Rh3SnTe5 [P2/m]
functional: r2SCAN
Sn-site Vzz: 18.6 ×10²¹ V/m²
EFG asymmetry (Sn): 0.04

SrPdAlSi2 [I-4m2]
functional: r2SCAN
Sr-site Vzz: 0.40 ×10²¹ V/m²
EFG asymmetry (Sr): 0.00
magnitude of CQ(Sr): 2.97 MHz
maximum strontium nuclear quadrupole resonance (NQR) frequency: 0.495 MHz
Pd-site Vzz: -3.54 ×10²¹ V/m²
EFG asymmetry (Pd): 0.00

Ba3Zn9In2 [Immm]
functional: r2SCAN
In-site Vzz: -2.01 ×10²¹ V/m²
EFG asymmetry (In): 0.91
magnitude of CQ(In): 37.5 MHz
maximum indium nuclear quadrupole resonance (NQR) frequency: 5.81 MHz

MnNi4Cu [P21/m]
functional: r2SCAN
Mn-site Vzz: 0.74 ×10²¹ V/m²
EFG asymmetry (Mn): 0.70
magnitude of CQ(Mn): 5.90 MHz
maximum manganese nuclear quadrupole resonance (NQR) frequency: 1.64 MHz
Cu-site Vzz: 1.12 ×10²¹ V/m²
EFG asymmetry (Cu): 0.98